Simulation summary

formula, space group, theory, result, experimental value
ThMoB4, #65, DFT-r2SCAN, E_hull 0.0 meV/atom; cohesive energy Ec 6.66 eV atom⁻¹; D(EF) 0.33 per eV per atom; γ_bare 4.62 mJ/(mol K²); crystallographic density Dx 9.02 g/cm3; formation energy with SOC -0.601 eV atom⁻¹, "density = 9.05 g/cm³ (X-ray density, X-ray diffraction)"
ScWN3, R3c, "r²SCAN, harmonic, at constant volume", harmonic heat capacity CV at 298 K (r2SCAN) 91.0 J/(mol K), -